Computed values

compound; functional; remark; result
amorphous 65.9ZrO2·11.7Y2O3·22.3TiO2; r2SCAN+rVV10; a learned potential made the glass; "harmonic lattice specific heat C_V at 500 K 0.576 kJ/(kg K); harmonic lattice specific heat C_V at 600 K 0.594 kJ/(kg K)"
a-Ge31Te33S36; r2SCAN+rVV10; a learned potential made the glass; "harmonic lattice specific heat C_V at 500 K 0.318 kJ/(kg K); harmonic lattice specific heat C_V at 600 K 0.321 kJ/(kg K)"
amorphous 58Ta2O5·42Ga2O3; r2SCAN+rVV10; a learned potential made the glass; "harmonic lattice specific heat C_V at 500 K 0.403 kJ/(kg K); harmonic lattice specific heat C_V at 600 K 0.418 kJ/(kg K)"
amorphous 77Nb2O5·23SiO2; r2SCAN+rVV10; "a learned potential made the glass; the cells have voids"; "harmonic lattice specific heat C_V at 100 K 0.206 kJ/(kg K); harmonic lattice specific heat C_V at 150 K 0.311 kJ/(kg K); harmonic lattice specific heat C_V at 200 K 0.392 kJ/(kg K); harmonic lattice specific heat C_V at 250 K 0.454 kJ/(kg K); harmonic lattice specific heat C_V at 300 K 0.501 kJ/(kg K); harmonic lattice specific heat C_V at 400 K 0.564 kJ/(kg K)"
a-In15Ge23Sb24Te38; r2SCAN+rVV10; a learned potential made the glass; "harmonic lattice specific heat C_V at 100 K 0.180 kJ/(kg K); harmonic lattice specific heat C_V at 150 K 0.201 kJ/(kg K); harmonic lattice specific heat C_V at 200 K 0.210 kJ/(kg K); harmonic lattice specific heat C_V at 250 K 0.215 kJ/(kg K); harmonic lattice specific heat C_V at 300 K 0.217 kJ/(kg K); harmonic lattice specific heat C_V at 400 K 0.220 kJ/(kg K)"
amorphous In71Ga16Zn13 oxide; r2SCAN+rVV10; a learned potential made the glass; "harmonic lattice specific heat C_V at 500 K 0.446 kJ/(kg K); harmonic lattice specific heat C_V at 600 K 0.458 kJ/(kg K)"
a-Al0.78Si0.22O0.644N0.644; r2SCAN+rVV10; a learned potential made the glass; "harmonic lattice specific heat C_V at 500 K 0.997 kJ/(kg K); harmonic lattice specific heat C_V at 600 K 1.06 kJ/(kg K)"
Zr75Mo25 metallic glass; DFT-r2SCAN; a learned potential made the glass; "harmonic lattice specific heat C_V at 500 K 0.266 kJ/(kg K); harmonic lattice specific heat C_V at 600 K 0.267 kJ/(kg K)"
amorphous 43.4In2O3·26.4WO3·11.6Al2O3·18.6SiO2; r2SCAN+rVV10; a learned potential made the glass; "harmonic lattice specific heat C_V at 100 K 0.170 kJ/(kg K); harmonic lattice specific heat C_V at 150 K 0.246 kJ/(kg K); harmonic lattice specific heat C_V at 200 K 0.306 kJ/(kg K); harmonic lattice specific heat C_V at 250 K 0.352 kJ/(kg K); harmonic lattice specific heat C_V at 300 K 0.387 kJ/(kg K); harmonic lattice specific heat C_V at 400 K 0.435 kJ/(kg K)"
a-Si0.63Ca0.37O0.621N0.673; r2SCAN+rVV10; a learned potential made the glass; "harmonic lattice specific heat C_V at 100 K 0.245 kJ/(kg K); harmonic lattice specific heat C_V at 150 K 0.396 kJ/(kg K); harmonic lattice specific heat C_V at 200 K 0.521 kJ/(kg K); harmonic lattice specific heat C_V at 250 K 0.623 kJ/(kg K); harmonic lattice specific heat C_V at 300 K 0.705 kJ/(kg K); harmonic lattice specific heat C_V at 400 K 0.825 kJ/(kg K)"
a-Ga11Ge19Te58Se12; r2SCAN+rVV10; a learned potential made the glass; "harmonic lattice specific heat C_V at 100 K 0.183 kJ/(kg K); harmonic lattice specific heat C_V at 150 K 0.208 kJ/(kg K); harmonic lattice specific heat C_V at 200 K 0.220 kJ/(kg K); harmonic lattice specific heat C_V at 250 K 0.226 kJ/(kg K); harmonic lattice specific heat C_V at 300 K 0.229 kJ/(kg K); harmonic lattice specific heat C_V at 400 K 0.233 kJ/(kg K)"
Fe73Al18Ta9 metallic glass; DFT-r2SCAN; "a learned potential made the glass; some cells are partly ordered"; "harmonic lattice specific heat C_V at 100 K 0.212 kJ/(kg K); harmonic lattice specific heat C_V at 150 K 0.288 kJ/(kg K); harmonic lattice specific heat C_V at 200 K 0.328 kJ/(kg K); harmonic lattice specific heat C_V at 250 K 0.351 kJ/(kg K); harmonic lattice specific heat C_V at 300 K 0.364 kJ/(kg K); harmonic lattice specific heat C_V at 400 K 0.379 kJ/(kg K)"
amorphous Al57Sr43 oxide; r2SCAN+rVV10; a learned potential made the glass; "harmonic lattice specific heat C_V at 100 K 0.241 kJ/(kg K); harmonic lattice specific heat C_V at 150 K 0.353 kJ/(kg K); harmonic lattice specific heat C_V at 200 K 0.440 kJ/(kg K); harmonic lattice specific heat C_V at 250 K 0.508 kJ/(kg K); harmonic lattice specific heat C_V at 300 K 0.561 kJ/(kg K); harmonic lattice specific heat C_V at 400 K 0.632 kJ/(kg K)"
amorphous 51ZrO2·35SiO2·14HfO2; r2SCAN+rVV10; a learned potential made the glass; "harmonic lattice specific heat C_V at 100 K 0.178 kJ/(kg K); harmonic lattice specific heat C_V at 150 K 0.276 kJ/(kg K); harmonic lattice specific heat C_V at 200 K 0.354 kJ/(kg K); harmonic lattice specific heat C_V at 250 K 0.414 kJ/(kg K); harmonic lattice specific heat C_V at 300 K 0.461 kJ/(kg K); harmonic lattice specific heat C_V at 400 K 0.525 kJ/(kg K)"
amorphous 58.7Ta2O5·41.3SiO2; r2SCAN+rVV10; a learned potential made the glass; "harmonic lattice specific heat C_V at 100 K 0.141 kJ/(kg K); harmonic lattice specific heat C_V at 150 K 0.207 kJ/(kg K); harmonic lattice specific heat C_V at 200 K 0.258 kJ/(kg K); harmonic lattice specific heat C_V at 250 K 0.298 kJ/(kg K); harmonic lattice specific heat C_V at 300 K 0.330 kJ/(kg K); harmonic lattice specific heat C_V at 400 K 0.374 kJ/(kg K)"
an amorphous solid of 10.0% As, 32.5% Ge, 57.5% Se by atoms; r2SCAN+rVV10; a learned potential made the glass; "harmonic lattice specific heat C_V at 100 K 0.221 kJ/(kg K); harmonic lattice specific heat C_V at 150 K 0.266 kJ/(kg K); harmonic lattice specific heat C_V at 200 K 0.289 kJ/(kg K); harmonic lattice specific heat C_V at 250 K 0.301 kJ/(kg K); harmonic lattice specific heat C_V at 300 K 0.308 kJ/(kg K); harmonic lattice specific heat C_V at 400 K 0.316 kJ/(kg K)"
a-Ge26Sb43Te31; r2SCAN+rVV10; a learned potential made the glass; "harmonic lattice specific heat C_V at 100 K 0.179 kJ/(kg K); harmonic lattice specific heat C_V at 150 K 0.201 kJ/(kg K); harmonic lattice specific heat C_V at 200 K 0.211 kJ/(kg K); harmonic lattice specific heat C_V at 250 K 0.216 kJ/(kg K); harmonic lattice specific heat C_V at 300 K 0.219 kJ/(kg K); harmonic lattice specific heat C_V at 400 K 0.221 kJ/(kg K)"
amorphous 75Ta2O5·25La2O3; r2SCAN+rVV10; a learned potential made the glass; "harmonic lattice specific heat C_V at 500 K 0.348 kJ/(kg K); harmonic lattice specific heat C_V at 600 K 0.360 kJ/(kg K)"
amorphous Si58Zn33Sr9 oxide; r2SCAN+rVV10; a learned potential made the glass; "harmonic lattice specific heat C_V at 100 K 0.255 kJ/(kg K); harmonic lattice specific heat C_V at 150 K 0.371 kJ/(kg K); harmonic lattice specific heat C_V at 200 K 0.464 kJ/(kg K); harmonic lattice specific heat C_V at 250 K 0.539 kJ/(kg K); harmonic lattice specific heat C_V at 300 K 0.600 kJ/(kg K); harmonic lattice specific heat C_V at 400 K 0.689 kJ/(kg K)"
amorphous 37.9In2O3·33.1ZnO·29ZrO2; r2SCAN+rVV10; a learned potential made the glass; "harmonic lattice specific heat C_V at 500 K 0.464 kJ/(kg K); harmonic lattice specific heat C_V at 600 K 0.477 kJ/(kg K)"
amorphous Si91B9 oxynitride with 71% N; r2SCAN+rVV10; a learned potential made the glass; "harmonic lattice specific heat C_V at 100 K 0.176 kJ/(kg K); harmonic lattice specific heat C_V at 150 K 0.329 kJ/(kg K); harmonic lattice specific heat C_V at 200 K 0.472 kJ/(kg K); harmonic lattice specific heat C_V at 250 K 0.597 kJ/(kg K); harmonic lattice specific heat C_V at 300 K 0.704 kJ/(kg K); harmonic lattice specific heat C_V at 400 K 0.867 kJ/(kg K)"
amorphous 58.7Ta2O5·41.3GeO2; r2SCAN+rVV10; a learned potential made the glass; "harmonic lattice specific heat C_V at 500 K 0.384 kJ/(kg K); harmonic lattice specific heat C_V at 600 K 0.399 kJ/(kg K)"
amorphous Zr95Ti5 oxide; r2SCAN+rVV10; a learned potential made the glass; "harmonic lattice specific heat C_V at 500 K 0.553 kJ/(kg K); harmonic lattice specific heat C_V at 600 K 0.571 kJ/(kg K)"
amorphous 40.8Al2O3·59.2HfO2; r2SCAN+rVV10; a learned potential made the glass; "harmonic lattice specific heat C_V at 100 K 0.138 kJ/(kg K); harmonic lattice specific heat C_V at 150 K 0.223 kJ/(kg K); harmonic lattice specific heat C_V at 200 K 0.296 kJ/(kg K); harmonic lattice specific heat C_V at 250 K 0.354 kJ/(kg K); harmonic lattice specific heat C_V at 300 K 0.399 kJ/(kg K); harmonic lattice specific heat C_V at 400 K 0.458 kJ/(kg K)"